Calculated properties

With DFT (PBE), we obtain for AlSc<sub>3</sub>Ga<sub>2</sub>B<sub>2</sub>N<sub>8</sub> in #5 a volume of the unit cell of 340.2 Å³ and a number of formula units Z of 2.

With r2SCAN meta-GGA, we obtain for half-Heusler LiInSn in F-43m a conventional cell volume of 304.4 Å³, a number of formula units Z of 4 and a volume per atom of 25.37 Å³.

Calculations on PtTeCl2 in P-1 with rVV10 yield a cell volume V of 199.4 Å³ and a number of formula units Z of 2.

Calculations on Li<sub>3</sub>NaH<sub>4</sub>Se<sub>4</sub> in #5 with DFT (PBEsol) yield a volume of the conventional unit cell (24 atoms) of 454.2 Å³ and a volume per atom of 18.92 Å³.

Calculations on Ni6Zn2N in Fm-3m with r2SCAN+rVV10 yield a conventional cell volume of 374.2 Å³ and a number of formula units Z of 4.

With DFT (PBEsol), we obtain for sphalerite-type copper(I) fluoride a cell volume of 107.8 Å³, a number of atoms in the cell of 8 and a volume per atom of 13.48 Å³.

Calculations on ordered Hg<sub>0.4</sub>Zn<sub>0.6</sub>S in #160 with HSEsol yield a unit cell volume (hexagonal axes, 30 atoms) of 644.4 Å³.

Calculations on CsN<sub>3</sub> (cesium azide) in #123 with DFT (PBEsol) yield a cell volume V of 87.82 Å³, a number of formula units Z of 1 and a volume per atom of 21.96 Å³.